KNa(OH)2 (P21/m) by r2SCAN meta-GGA -> magnetic moment 0.0 μB per atom
AgI(100) [F-43m]/InGaSb2(001) [P-4m2] [zincblende (100)] heterostructure, fit 4 by r2SCAN+rVV10 with HSE06 band edges (remark: not checked against measurements) -> valence offset (film less substrate) -0.84 eV, conduction offset (film less substrate) 1.32 eV
Zr2FeCo6 (C2/m) by r2SCAN meta-GGA -> magnetisation 1.06 T, spin polarisation at Fermi level -45 %
Nb3Si on amorphous ZrO2 by r2SCAN with HSE06 band edges (remark: a learned potential made the glass; doubtful) -> hole barrier 3.971 eV
RbFePaO5 (C2/c) by r2SCAN+U -> mean spins with what they induce (Fe) 4 μB
CaAuScTe3 (P2_1/m) by r2SCAN+rVV10 -> distance to the next valence band 0.37 eV
Zr4CoN2 (Cmcm) by r2SCAN meta-GGA -> density 7.14 g/cm³, energy above competing phases 0 meV/atom, cohesive energy 6.53 eV/atom, states at Fermi level 0.42 per eV per atom
C22H30N2O12 (P-1) by r2SCAN+rVV10 -> energy above hull 146 meV/atom, cohesive energy 4.78 eV/atom, density 1.55 g/cm³
NaTlCaBr4 (Imma) by r2SCAN+rVV10 shifted to the HSE06 gap -> refractive index at long wavelengths 1.84, electronic permittivity 3.40, refractive index at 589 nm 1.90, birefringence at long wavelengths 0.016, birefringence at 589 nm 0.019, Abbe number 23
Ga4SbAs3 (P-43m), (110) surface plane by r2SCAN meta-GGA -> surface energy 0.6 J/m²
ZrPd4Au4 (I4/mmm) by r2SCAN meta-GGA -> states at Fermi level with spin-orbit coupling 0.24 per eV per atom
Cu2RhAl3 (Cmmm) by BLYP -> volume 14 Å³ per atom
GaNbO4 (Pnc2) by r2SCAN meta-GGA (remark: signs depend on the cell's orientation) -> Pockels coefficient (r33) 5.24 pm/V, Pockels coefficient (r42) 3.07 pm/V, Pockels coefficient (r51) 2.84 pm/V, Pockels coefficient (r23) 1.94 pm/V, Pockels coefficient (r13) 1.89 pm/V
Ba2Zn2SbAsF2 (P4mm) by r2SCAN meta-GGA -> states at Fermi level with spin-orbit coupling 0.011 per eV per atom
CsNaPdP2 (Cmcm) by r2SCAN+rVV10 -> magnetic moment 0.0 μB per atom
Ca2Zn4Ga3Al (P-4m2) by r2SCAN meta-GGA -> electrons per atom (filled shells, Zn 3d) 9.9, band centre from the Fermi level (filled shells, Zn 3d) -7.54 eV, electrons per atom (filled shells, Ga 4s) 1.5, band centre from the Fermi level (filled shells, Ga 4s) -6.46 eV, electrons per atom (filled shells, Ga 4p) 3.3, band centre from the Fermi level (filled shells, Ga 4p) -2.53 eV
La3ZnGaSe7 (P6_3), silicon replacing gallium (Si_Ga), defect formation energy minimized over growth conditions by r2SCAN+rVV10 with HSE06 band edges (remark: further charges may be stable) -> formation energy with Fermi level at valence band top (charge +1) -0.96 eV
Au2CuSn3 (Cmcm), platinum replacing gold (Pt_Au), dopant: Pt, 12.5% by r2SCAN meta-GGA -> lattice constant a 4.231 Å, lattice constant b 22.21 Å, lattice constant c 5.460 Å, mean distance from the doped site to its 8 nearest neighbours 2.766 Å, change in volume per atom -1.135 %
monoclinic Ga2O3, zirconium-fluorine pair (Zr_Ga–F_O) by r2SCAN meta-GGA -> lowest energy found relative to the nearest pair (charge +2, 3.64 Å apart) -0.10 eV
La2Pt6Ge (C2/m) by r2SCAN meta-GGA -> states at the Fermi level per eV per atom of its element (La 5d) 0.29, states at the Fermi level per eV per atom of its element (La 4f) 0.043, states at the Fermi level per eV per atom of its element (Pt 5d) 0.24, states at the Fermi level per eV per atom of its element (Ge 4s) 0.10, states at the Fermi level per eV per atom of its element (Ge 4p) 0.36
Al40O60 glass, vacant aluminum site (Va_Al), arithmetic mean over sites by HSE06 hybrid DFT (remark: this method missed its lab check; a learned potential made the glass) -> vertical level above valence band (charge -2 to -3) 4.37 eV, vertical level below conduction band (charge -2 to -3) 1.10 eV, vertical level above valence band (charge -3 to -2) 1.11 eV, vertical level below conduction band (charge -3 to -2) 4.44 eV
SnPt3S8, neutral Pt-on-S antisite (site 1 of 4) in a sheet, 36-atom cell by r2SCAN meta-GGA (remark: doubtful) -> electron affinity 4.8 eV
NaY(PO4)F (C2/m), S on F's site, in the growth that favours it most by r2SCAN with HSE06 band edges (remark: further charges may be stable) -> formation energy with Fermi level in mid gap 2.59 eV
HgCd2O3 (Imm2), (010) surface plane, HgO-terminated, with CdO beneath and, on the other side, CdO-terminated, with CdO beneath by r2SCAN meta-GGA -> mean surface energy 0.61 J/m², mean tensile surface stress averaged over directions -0.5 N/m